Simulation summary

MgZn2Te3(010) surface in Cmc21, 11.4 Å film by HISS → calculated smallest direct gap 3.023 eV